Simulation summary

Calculations on Fmmm Rb2P3(001) on P42/mnm SnO2(110) with r²SCAN+rVV10 with HSE06 band edges yield a valence band offset ΔEv (positive if lower in SnO₂) of 3.24 eV and a conduction band offset ΔEc (positive if lower in SnO₂) of 1.74 eV. Calculations on Al2 Be1 O9 Ta2 (R3̄c) with HSE06 yield a calculated band-gap energy of 5.28 eV. With r2SCAN, we obtain for Mg5Rh2ZnIn2 (P4/mbm) an average volume per atom of 18.9 Å³ per atom. With r²SCAN+rVV10, we obtain for Rb6Au2OCl2 (C2/m) a size of the Cl NMR quadrupolar coupling CQ of 1.03 MHz and a frequency of the uppermost Cl NQR line of 0.518 MHz. Calculations on O vacancy in beta-AgVO3 (Cm) (site 2a at 0.43 0 0.85) with HSE06 yield a transition level ε(+2/+1) measured from the VBM of 1.03 eV, a transition level ε(+2/+1) measured down from the CBM of 1.82 eV, a transition level ε(+1/-1) measured from the VBM of 2.27 eV and a transition level ε(+1/-1) measured down from the CBM of 0.58 eV. With r2SCAN, we obtain for C5 Mo1 Zr4 (R3̄m) an abs. cross section per particle volume (small sphere in water, 400–700 nm) of 14 μm²/μm³ and an abs. cross section per particle volume (small sphere in water, 700–1350 nm) of 5.8 μm²/μm³. Calculations on F6 Hg1 K1 (P1̄) with r2SCAN yield a magnitude of the Hg spin magnetic moment with spin-orbit coupling of 0.21 Bohr magnetons. Calculations on Ag1 Ce1 O1 Te1 (P4/nmm) with r2SCAN yield an average volume per atom of 21.9 Å³ per atom. With r2SCAN, we obtain for the Co 2p XPS peak of B2 CoAl (Pm3̄m) (reference: CoTe2, in space group 164) a Fermi-level-referenced binding energy (BE) of 778.29 eV, a core-level ΔEb of 0.23 eV, a core-level shift in the initial-state approximation of 0.34 eV and a screening contribution to ΔEB of -0.11 eV. With DD-RSH-CAM, we obtain for an In-on-Zn antisite defect in In2 P4 Sn1 Zn1 (I4̄2m) a transition level ε(+1/0) measured from the VBM of 1.52 eV and a transition level ε(+1/0) measured down from the CBM of 0.00 eV. Calculations on Ag2 Cd1 Ge1 Se3 Te1 (Cm) with r²SCAN with spin–orbit coupling (remark: The undoped crystal's own electrons and holes change the coefficient by 10 μV/K or more up to 10¹⁸ per cm³ at 300 K, up to 10¹⁹ at 600 K and up to 10²⁰ at 900 K, and the second set's often at heavier doping and lower temperature too. Those values, of which some even have their sign reversed, hang on the gap, and on giving electrons and holes the same relaxation time. r2SCAN usually makes a gap too narrow. HSE06 gives these bands a gap of 0.65 eV) yield an intrinsic Seebeck coefficient at room temperature of -189 μV/K, an intrinsic Seebeck coefficient at 600 K of -106 μV/K and an intrinsic Seebeck coefficient at 900 K of -82 μV/K. Calculations on Nb5 Pt3 (Cmmm) with PET-MAD-S 1.6 (machine-learned potential) (remark: doubtful: it relaxed to a cell whose proportions differ from the given one's by over 8%) yield a formation energy of -0.48 eV/atom.